First-principles data

Q: What does r2SCAN+D3(BJ) give for WReS4 in P-1?
A: The cell volume V (12 atoms) is 222.8 Å³.

Task: estimate the r2SCAN+rVV10 result for MoSnS4 in Pmmn.
Answer: cell volume V (12 atoms) 248.0 Å³ and volume per atom 20.67 Å³

Q: What does MACE-MPA-0 (machine-learned potential) give for Mn4NiPd5Cu2 in I4/mmm?
A: The cell volume V is 344.8 Å³, the number of formula units Z is 2 and the volume per atom is 14.37 Å³.

Q: What does HSE06 give for Ag2CuPS4 in Pmn2_1?
A: The cell volume V is 325.1 Å³ and the number of formula units Z is 2.

Q: What does r2SCAN give for Nd2Ge2O7 in P21/c?
A: The cell volume V (44 atoms) is 583.0 Å³ and the volume per atom is 13.25 Å³.

Task: estimate the r2SCAN result for Ba3Cu in P-6m2.
Answer: cell volume V (Z = 1) 205.8 Å³

Q: What does r2SCAN+rVV10 give for Cs2TlBaBr6 in P2_1/c?
A: The cell volume V (20 atoms) is 810.2 Å³ and the volume per atom is 40.51 Å³.

Task: estimate the LDA result for Cu2HgGeS2Te2 in C2.
Answer: cell volume V (Z = 2) 363.2 Å³ and volume per atom 22.70 Å³

Task: estimate the LDA result for MgHgS2 in C2/c.
Answer: cell volume V 313.8 Å³, number of formula units Z 4 and volume per atom 19.61 Å³

Task: estimate the PET-MAD-S 1.6 (machine-learned potential) result for V3GeTe5Se in Fmm2.
Answer: cell volume V 1684 Å³ and number of formula units Z 8

Q: What does PBE give for CuAu-ordered InGaSb2?
A: The cell volume V is 132.9 Å³ and the number of formula units Z is 1.

Task: estimate the PBEsol result for YGaSi in P-62m.
Answer: cell volume V 172.7 Å³, number of formula units Z 3 and volume per atom 19.19 Å³

Q: What does r2SCAN give for MgBiO3 in R-3?
A: The cell volume V (hexagonal axes, Z = 6) is 404.0 Å³.

Task: estimate the PBEsol result for Ru2Al3 in I4/mmm.
Answer: cell volume V 134.6 Å³, number of formula units Z 2 and volume per atom 13.46 Å³

Task: estimate the HSE06 result for InY4Zn2Al in R-3m.
Answer: cell volume V (hexagonal axes) 577.2 Å³, number of atoms in the cell 24 and volume per atom 24.05 Å³

Q: What does r2SCAN give for GdNiGa in P-62m?
A: The cell volume V is 161.9 Å³, the number of formula units Z is 3 and the volume per atom is 17.99 Å³.